rVV10 predicts that C12Cl8N4S2 [#12] has a conventional cell volume (Z = 2) of 853.8 Å³.
Stillinger-Weber (force field) gives Cd3Zn2Se3Te2 [#8] a volume of the conventional unit cell of 558.3 Å³ and a number of formula units Z of 2.
SCAN+rVV10 predicts that RbKAgNbO4 [#82] has a unit cell volume (16 atoms) of 315.2 Å³.
PET-OMat-S (machine-learned potential) predicts that Sn2Si4CGe5 [#156] has a unit cell volume of 267.3 Å³, a number of formula units Z of 1 and a volume per atom of 22.28 Å³.
MACE-MPA-0 (machine-learned potential) gives intermetallic CrCu8 [#139] a cell volume of 222.9 Å³, a number of formula units Z of 2 and a volume per atom of 12.38 Å³.
r2SCAN+rVV10 predicts that Lu4O5 (lutetium oxide) [#12] has a conventional cell volume of 523.8 Å³, a number of formula units Z of 4 and a volume per atom of 14.55 Å³.
vdW-DF-C09 gives Bi2Sb2SeTe5 [#10] a conventional cell volume of 320.1 Å³ and a number of formula units Z of 1.
r²SCAN predicts that Mn2SiN3 [#36] has a cell volume V (Z = 4) of 257.5 Å³.
GGA-PBEsol predicts that Ge2Si [#140] has a volume of the unit cell (Z = 4) of 208.7 Å³ and a volume per atom of 17.39 Å³.
HISS predicts that LuVN2 (lutetium vanadium nitride) [#194] has a conventional cell volume (Z = 2) of 83.63 Å³.
GGA-PBEsol gives LuTaN2O [#46] a conventional cell volume (20 atoms) of 240.3 Å³ and a volume per atom of 12.01 Å³.
r²SCAN gives thallium fluoride [#216] a unit-cell volume (Z = 4) of 218.4 Å³.
MACE-MPA-0 (machine-learned potential) predicts that Na2TiTeO6 [R3] has a cell volume (hexagonal axes, Z = 3) of 387.1 Å³.
HSE gives La2PtGa3 [Imm2] a unit-cell volume (12 atoms) of 283.6 Å³.
vdW-DF3-opt2 gives AlGeTe3 [#162] a cell volume of 298.0 Å³ and a number of formula units Z of 2.
r²SCAN predicts that CuHf8C4S8 [#156] has a volume of the conventional unit cell (21 atoms) of 373.0 Å³ and a volume per atom of 17.76 Å³.
r²SCAN predicts that intermetallic Nb3Os2CuSn3 [#189] has a cell volume (9 atoms) of 155.3 Å³.
r²SCAN gives Lu2CH2 [#119] a cell volume (10 atoms) of 197.9 Å³ and a volume per atom of 19.79 Å³.
r2SCAN0 predicts that Cs3Sr2Br2Cl5 [#139] has a unit cell volume (Z = 2) of 936.7 Å³.
GGA-PBEsol predicts that intermetallic La2ScZn [#99] has a cell volume V of 103.7 Å³ and a number of atoms in the cell of 4.
r²SCAN predicts that V3PS3 [#176] has a unit cell volume (14 atoms) of 245.3 Å³.
vdW-DF3-opt2 gives hafnium pentatelluride [#63] a cell volume of 792.5 Å³ and a number of atoms in the cell of 24.
PET-OMat-S (machine-learned potential) gives CO2 [Fd-3m] a cell volume of 254.7 Å³ and a number of atoms in the cell of 24.
r2SCAN+rVV10 gives BaAg2OsBr8 [P-1] a unit cell volume (Z = 1) of 344.3 Å³.
MACE-MPA-0+D3(BJ) (machine-learned potential) predicts that Ga5As3Sb2 [#160] has a cell volume (hexagonal axes) of 753.6 Å³ and a number of atoms in the cell of 30.
r2SCAN+U gives Sr3CaFe2Re2O11 [#123] a unit cell volume of 234.8 Å³ and a number of atoms in the cell of 19.
r2SCAN+rVV10 predicts that Cd3AsI3 [#36] has a cell volume (Z = 4) of 1030 Å³.
r²SCAN predicts that intermetallic Co4Ni3 [#139] has a cell volume of 149.3 Å³ and a number of formula units Z of 2.
MACE-MPA-0 (machine-learned potential) gives Ba2Sc2Cu2TeSe5 [#38] a cell volume V (24 atoms) of 617.6 Å³.
r²SCAN predicts that TcMn3Si4 (technetium manganese silicide) [#146] has a unit cell volume (hexagonal axes, Z = 3) of 301.4 Å³.
HSE gives PbLa3O6 (lead lanthanum oxide) [#148] a unit cell volume (hexagonal axes) of 1072 Å³, a number of formula units Z of 6 and a volume per atom of 17.87 Å³.
LAK predicts that tetragonal zircon bismuth vanadate has a unit cell volume (24 atoms) of 353.1 Å³.